DFT results

DFT (r2SCAN) run on La₃ZnAlS₇ (P6₃, #173) finished: bulk-to-shear modulus ratio = 2.04, speed of longitudinal sound waves = 4.74 km s⁻¹, transverse speed of sound = 2.58 km s⁻¹, v_m = 2.88 km s⁻¹, Θ_D = 300 K, minimal lattice thermal conductivity (k_min) = 0.68 W/m·K
DFT (r2SCAN) run on La₂Ni₄SbAs₃ (P-4m2, #115) (remark: metallic, and in good metals electrons carry most of the heat) finished: bulk-to-shear modulus ratio = 2.35, speed of longitudinal sound waves = 4.81 km s⁻¹, transverse speed of sound = 2.50 km s⁻¹, v_m = 2.80 km s⁻¹, Θ_D = 319 K, minimal lattice thermal conductivity (k_min) = 0.80 W/m·K
r2SCAN+rVV10 run on C₂H₉Ag₂N₂S₃Sb (Pc, #7) finished: bulk-to-shear modulus ratio = 2.46, speed of longitudinal sound waves = 3.43 km s⁻¹, transverse speed of sound = 1.76 km s⁻¹, v_m = 1.97 km s⁻¹, Θ_D = 254 K, minimal lattice thermal conductivity (k_min) = 0.72 W/m·K
DFT (r2SCAN) run on Sr₂Pd₄InSn (P-3m1, #164) (remark: metallic, and in good metals electrons carry most of the heat) finished: bulk-to-shear modulus ratio = 2.07, speed of longitudinal sound waves = 3.49 km s⁻¹, transverse speed of sound = 1.89 km s⁻¹, v_m = 2.11 km s⁻¹, Θ_D = 218 K, minimal lattice thermal conductivity (k_min) = 0.49 W/m·K
r2SCAN+rVV10 run on CaSc₂Te₄ (P2/m, #10) finished: bulk-to-shear modulus ratio = 1.53, speed of longitudinal sound waves = 3.92 km s⁻¹, transverse speed of sound = 2.31 km s⁻¹, v_m = 2.56 km s⁻¹, Θ_D = 243 K, minimal lattice thermal conductivity (k_min) = 0.48 W/m·K
DFT (r2SCAN) run on Zr₃Ni₂RuGa₃ (P-62m, #189) (remark: metallic, and in good metals electrons carry most of the heat) finished: bulk-to-shear modulus ratio = 2.07, speed of longitudinal sound waves = 5.66 km s⁻¹, transverse speed of sound = 3.07 km s⁻¹, v_m = 3.42 km s⁻¹, Θ_D = 405 K, minimal lattice thermal conductivity (k_min) = 1.0 W/m·K
DFT (r2SCAN) run on Ni₃Al₉Si (P6₃/mmc, #194) (remark: metallic, and in good metals electrons carry most of the heat) finished: bulk-to-shear modulus ratio = 2.35, speed of longitudinal sound waves = 6.90 km s⁻¹, transverse speed of sound = 3.60 km s⁻¹, v_m = 4.03 km s⁻¹, Θ_D = 500 K, minimal lattice thermal conductivity (k_min) = 1.4 W/m·K
DFT (r2SCAN) run on MgPt₃Zn₂ (P4/mmm, #123) (remark: metallic, and in good metals electrons carry most of the heat) finished: bulk-to-shear modulus ratio = 2.45, speed of longitudinal sound waves = 4.37 km s⁻¹, transverse speed of sound = 2.25 km s⁻¹, v_m = 2.52 km s⁻¹, Θ_D = 307 K, minimal lattice thermal conductivity (k_min) = 0.83 W/m·K
DFT (r2SCAN) run on HfMnFe (Imma, #74) (remark: metallic, and in good metals electrons carry most of the heat) finished: bulk-to-shear modulus ratio = 1.55, speed of longitudinal sound waves = 4.68 km s⁻¹, transverse speed of sound = 2.76 km s⁻¹, v_m = 3.06 km s⁻¹, Θ_D = 372 K, minimal lattice thermal conductivity (k_min) = 0.95 W/m·K
DFT (r2SCAN) run on ZnGa₂Se₂S₂ (P1, #1) finished: bulk-to-shear modulus ratio = 1.61, speed of longitudinal sound waves = 4.41 km s⁻¹, transverse speed of sound = 2.57 km s⁻¹, v_m = 2.85 km s⁻¹, Θ_D = 300 K, minimal lattice thermal conductivity (k_min) = 0.66 W/m·K
DFT (r2SCAN) run on Zr6BCl14 (Cmce) finished: bulk-to-shear modulus ratio = 1.52, speed of longitudinal sound waves = 3.72 km s⁻¹, transverse speed of sound = 2.20 km s⁻¹, v_m = 2.44 km s⁻¹, Θ_D = 248 K, minimal lattice thermal conductivity (k_min) = 0.52 W/m·K
DFT (r2SCAN) run on ScTiPd₆ (P4/mmm, #123) (remark: metallic, and in good metals electrons carry most of the heat) finished: bulk-to-shear modulus ratio = 2.28, speed of longitudinal sound waves = 5.30 km s⁻¹, transverse speed of sound = 2.79 km s⁻¹, v_m = 3.12 km s⁻¹, Θ_D = 375 K, minimal lattice thermal conductivity (k_min) = 0.99 W/m·K